formula; symmetry; theory; result
GaZnAuMg; R3m; r²SCAN; "nearest neighbours (Au–Ga) 2.57 Å; nearest neighbours (Mg–Au) 2.65 Å; nearest neighbours (Au–Zn) 2.75 Å"
AlY2La; Immm; r²SCAN; "nearest neighbours (Y–Al) 3.09 Å; nearest neighbours (La–Al) 3.37 Å"
MgB2O4; C2/c; r²SCAN; "nearest neighbours (B–O) 1.44 Å; nearest neighbours (Mg–O) 2.04 Å"
Ga3Ba; P63/mmc; r²SCAN; "nearest neighbours (Ga–Ga) 2.76 Å; nearest neighbours (Ba–Ga) 3.45 Å"
ordered Ba0.5Ca0.5Pd; Amm2; r²SCAN; "nearest neighbours (Pd–Pd) 2.78 Å; nearest neighbours (Ca–Pd) 3.05 Å; nearest neighbours (Ba–Pd) 3.17 Å"
SnAu2CaGe; P4/nmm; r²SCAN; "nearest neighbours (Au–Ge) 2.46 Å; nearest neighbours (Au–Sn) 2.83 Å; nearest neighbours (Ca–Ge) 3.33 Å"
C6H6BBrO2; P-1; r2SCAN+rVV10; "nearest neighbours (H–O) 0.98 Å; nearest neighbours (C–H) 1.08 Å; nearest neighbours (B–O) 1.37 Å; nearest neighbours (C–C) 1.39 Å; nearest neighbours (C–Br) 1.92 Å"
Co4Y3Ca9O24; P1; r2SCAN+U; "nearest neighbours (Co–O) 1.77 Å; nearest neighbours (Y–O) 2.25 Å; nearest neighbours (Ca–O) 2.30 Å"
AgY4LiO8; Cmmm; r²SCAN; "nearest neighbours (Li–O) 1.93 Å; nearest neighbours (Ag–O) 1.97 Å; nearest neighbours (Y–O) 2.25 Å"
AuLaTeS; Pbcm; r2SCAN+rVV10; "nearest neighbours (Au–S) 2.56 Å; nearest neighbours (Au–Te) 2.65 Å; nearest neighbours (La–S) 2.99 Å"
Pd2LaGe2; P4/nmm; r²SCAN; "nearest neighbours (Pd–Ge) 2.50 Å; nearest neighbours (La–Ge) 3.31 Å"
UCr2K2Se6; C2/m; r2SCAN+rVV10; "nearest neighbours (Cr–Se) 2.57 Å; nearest neighbours (U–Se) 2.81 Å; nearest neighbours (K–Se) 3.21 Å"
Cu2MgCa5; Immm; r²SCAN; "nearest neighbours (Ca–Cu) 2.95 Å; nearest neighbours (Ca–Mg) 3.64 Å"
Au12PdMg3; P4/mmm; r²SCAN; "nearest neighbours (Mg–Au) 2.86 Å; nearest neighbours (Au–Au) 2.88 Å; nearest neighbours (Pd–Au) 2.88 Å"
ordered SrSe0.25S0.75; Pm-3m; r2SCAN+rVV10; "nearest neighbours (Sr–S) 3.04 Å; nearest neighbours (Sr–Se) 3.04 Å"
Fe3YGe2; C2/m; r²SCAN; "nearest neighbours (Fe–Ge) 2.33 Å; nearest neighbours (Y–Ge) 2.94 Å"
ZnSrAsO; P-3m1; r²SCAN; "nearest neighbours (Zn–O) 2.11 Å; nearest neighbours (As–As) 2.44 Å; nearest neighbours (Sr–O) 2.46 Å"
Li2ScAsSe4; P2/m; r²SCAN; "nearest neighbours (As–Se) 2.69 Å; nearest neighbours (Sc–Se) 2.71 Å; nearest neighbours (Li–Se) 2.78 Å"
C13H11AgClN3; P-1; r2SCAN+rVV10; "nearest neighbours (C–H) 1.08 Å; nearest neighbours (C–N) 1.33 Å; nearest neighbours (C–C) 1.35 Å; nearest neighbours (Ag–C) 2.07 Å; nearest neighbours (Ag–Cl) 2.39 Å"
ZnPd3Ca2Ge4; P-4m2; r²SCAN; "nearest neighbours (Pd–Ge) 2.46 Å; nearest neighbours (Zn–Ge) 2.55 Å; nearest neighbours (Ca–Ge) 3.21 Å"
Sn2BaP2; P42mc; r2SCAN+rVV10; "nearest neighbours (Sn–P) 2.51 Å; nearest neighbours (Ba–P) 3.41 Å"
LiBS3; Pnma; r²SCAN; "nearest neighbours (B–S) 1.92 Å; nearest neighbours (Li–S) 2.48 Å"
C4H9N4Sb; P-1; r2SCAN+rVV10; "nearest neighbours (C–H) 1.09 Å; nearest neighbours (N–N) 1.15 Å; nearest neighbours (C–N) 1.47 Å; nearest neighbours (Sb–N) 2.03 Å"
Rh2NbSc; P4/mmm; r²SCAN; "nearest neighbours (Sc–Rh) 2.76 Å; nearest neighbours (Nb–Rh) 2.78 Å"
Al2Ag3Mg; P4/mmm; r²SCAN; "nearest neighbours (Ag–Al) 2.73 Å; nearest neighbours (Mg–Ag) 2.87 Å"
TiPdAs; Pnma; r²SCAN; "nearest neighbours (Pd–As) 2.46 Å; nearest neighbours (Ti–As) 2.62 Å"
Rb6Au2BrCl3; C2/m; r2SCAN+rVV10; "nearest neighbours (Rb–Cl) 3.27 Å; nearest neighbours (Rb–Au) 3.40 Å; nearest neighbours (Rb–Br) 3.40 Å"
CmSbS; P4/nmm; r²SCAN; "nearest neighbours (Cm–S) 2.80 Å; nearest neighbours (Sb–Sb) 2.91 Å"
V3O5F; P-1; r2SCAN+U; "nearest neighbours (V–O) 1.77 Å; nearest neighbours (V–F) 1.96 Å"
Cu3AsO6; P-1; r²SCAN; "nearest neighbours (As–O) 1.81 Å; nearest neighbours (Cu–O) 1.94 Å"
CrOF; Pmmn; r2SCAN+U+rVV10; "nearest neighbours (Cr–F) 1.94 Å; nearest neighbours (Cr–O) 1.98 Å"
TaRbSi3O9; P-6c2; r²SCAN; "nearest neighbours (Si–O) 1.61 Å; nearest neighbours (Ta–O) 1.97 Å; nearest neighbours (Rb–O) 2.96 Å"